First-principles data

Crystal, Symmetry, System, Theory, Remark, Result, experiment
orthorhombic Ag2SO4, Fddd, -, r2SCAN meta-GGA, -, main component Vzz of the EFG tensor at O 13.8 ×10²¹ V/m²; EFG asymmetry parameter η at the O site 0.22; magnitude of the O quadrupole coupling constant 8.53 MHz; highest NQR transition frequency for O 2.53 MHz, -
Mg4ZrN4, P-1, interstitial Mg, r2SCAN with HSE06 band edges, further charges may be stable, no. of unpaired e⁻ (charge +2) 0.00; no. of unpaired e⁻ (charge +1) 1, -
SrIr2Si2, I4/mmm, -, DFT (PBEsol), -, density of states within about 0.4 eV of the Fermi energy 0.295 states/eV per atom, -
AlN (10-10), -, -, r2SCAN meta-GGA, -, surface ionisation energy 5.79 eV, "AlN (P63mc): surface ionisation energy 9.5 eV (air-exposed epitaxial film, unchanged after sputter and anneal, synchrotron ARUPS)"
Ba3Ag2As4, C2/m, -, r2SCAN+rVV10, -, ρλ figure of merit along the worst transport axis 719 ×10⁻¹⁶ Ω m², -
La2MgAu4Zn3, P-4m2, -, r2SCAN meta-GGA, -, La 5d partial density of states at the Fermi level per eV per La atom 1.34; La 4f partial density of states at the Fermi level per eV per La atom 0.15; Au 5d partial density of states at the Fermi level per eV per Au atom 0.073; Zn 3d partial density of states at the Fermi level per eV per Zn atom 0.009, -
Ca2CrVO6, P21/c, -, r2SCAN+U, -, main component Vzz of the EFG tensor at Ca -1.89 ×10²¹ V/m²; EFG asymmetry parameter η at the Ca site 0.82; magnitude of the Ca quadrupole coupling constant 1.86 MHz; highest NQR transition frequency for Ca 0.371 MHz; main component Vzz of the EFG tensor at Cr -0.29 ×10²¹ V/m²; EFG asymmetry parameter η at the Cr site 0.32, -
Hf4IrCu, Cmmm, -, r2SCAN meta-GGA, -, real part ε1 of the complex permittivity for 633 nm light 2.7; ε2 at 633 nm 22, -
cubic AlP, -, -, B3LYP, -, enthalpy of formation -0.96 eV atom⁻¹, formation enthalpy -39.8 kcal/mol (298 K)
Pt2AuCu5, I4/mmm, -, PET-OMAD-S (machine-learned potential), -, G_VRH 56.23 GPa; VRH Young's modulus 152.3 GPa; elastic stiffness coefficient c11 264.0 GPa; elastic stiffness coefficient c12 109.9 GPa; elastic stiffness coefficient c13 156.2 GPa; elastic stiffness coefficient c33 197.6 GPa, -
ZnCoIrO6, P-31c, -, r2SCAN+U, -, elastic stiffness C11 313 GPa; elastic stiffness C12 140 GPa; elastic stiffness C13 101 GPa; elastic stiffness C33 177 GPa; elastic stiffness C44 58.6 GPa; elastic stiffness C15 -18.5 GPa, -
Rb2SnSb2Se6, P-3, -, r2SCAN+rVV10 shifted to the HSE06 gap, -, calculated absorption onset relative to the band gap 0.37 eV; coefficient of direct absorption for 589 nm light 2.4 per μm; ideal solar cell efficiency for a 0.5 μm thick absorber with direct absorption only 20.9 %, -
K3CeY2Se6, C2/m, -, r2SCAN+rVV10, -, effective mass mn* for electrons 7° away from the c axis 1.4 m_0; electron mass transverse to that direction 1.3 m_0, -
MgMn2Ge4O12, C2, -, r2SCAN+U and HSE06, signs depend on the cell's orientation, piezo constant e34 0.01 C/m²; piezo constant e36 -0.38 C/m², -
RbBeInCl4, P21/m, -, r2SCAN+rVV10, -, enthalpy of formation -1.72 eV atom⁻¹, -
Sr2SeTe, R-3m, -, SG4, -, calculated Eg^dir 2.238 eV, -
CdCN2, R-3m, (11-20)-plane biaxial strain: -1.5%, HSE06 hybrid DFT, -, calculated VBM–CBM gap 3.63 eV, -
cubic ScF3 (100) deposited on monoclinic Li3TaO4 (001), -, -, r2SCAN+rVV10, -, work of interfacial separation 1.46 J m-2; shortest distance across the interface 1.82 Å; interface dipole potential step ΔV 1.87 eV, -
GaHPo, Cm, -, r2SCAN shifted to the HSE06 gap + spin-orbit coupling, -, calculated absorption onset relative to the band gap 0.22 eV; coefficient of direct absorption for 589 nm light 6.2 per μm; ideal solar cell efficiency for a 0.5 μm thick absorber with direct absorption only 22.3 %, -
CsLiCdTe2, I-4m2, -, DFT-LDA, -, atomic volume 31.1 Å^3/atom, -
AuInTe2, I-42d, -, r2SCAN meta-GGA, without LO-TO splitting, top zone-centre optical mode 164 cm-1, -
LaCo4Ge6, I-42m, -, r2SCAN meta-GGA, -, density of states at the Fermi energy 0.44 per eV per atom, -
Co2Rh3Pd, Cmcm, -, r2SCAN meta-GGA, -, enthalpy of formation 0.05 eV atom⁻¹, -
MnCo3Ir12, P4/mmm, -, r2SCAN meta-GGA, -, DOS(EF) (with SOC) 0.96 per eV per atom; SOC-corrected cohesive energy 5.90 eV atom⁻¹, -
La2Hf2O7, P21, -, r2SCAN meta-GGA, -, r2SCAN band gap without spin-orbit coupling 4.83 eV, "La2Hf2O7 (pyrochlore, Fd-3m): optical gap 5.55 eV (film, indirect, annealed at 950 C, transmittance Tauc plot)"
Ca4As2BrI, R-3m, -, r2SCAN meta-GGA, -, static εr 12.2, -
Ca3Tl5, Cmcm, -, r2SCAN meta-GGA, -, mean net atomic charge of Ca from Bader analysis 1.36 e; mean net atomic charge of Tl from Bader analysis -0.82 e, -
TaNb7AsP7, P2, "neutral As-on-Nb antisite (site 3 of 5), 32-atom cell", r2SCAN meta-GGA, -, density of states within about 0.4 eV of the Fermi energy 0.329 states/eV per atom, -
Gd(SO4)(OH), P21/c, T = 300 K, r2SCAN meta-GGA, -, 50% quantile of the κL-weighted phonon frequency distribution 52 cm-1; 90% quantile of the κL-weighted phonon frequency distribution 160 cm-1, -
RbAc2AgS4, Cmcm, -, r2SCAN+rVV10, -, mean net atomic charge of Rb from Bader analysis 0.83 e; mean net atomic charge of Ag from Bader analysis 0.26 e; mean net atomic charge of Ac from Bader analysis 2.05 e; mean net atomic charge of S from Bader analysis -1.30 e, -
OsBr2F2, Cmmm, -, HSE06 hybrid DFT, -, calculated VBM–CBM gap 2.46 eV, -
Pb6Se5Te, P-3m1, -, PET-OMAD-S (machine-learned potential), -, enthalpy of formation -0.50 eV atom⁻¹, -